hybrid DFT (HSE06) run on As3Mg4Na (R-3m, No. 166) finished: theoretical smallest direct gap = 1.63 eV, theoretical band gap in the presence of spin-orbit coupling = 1.55 eV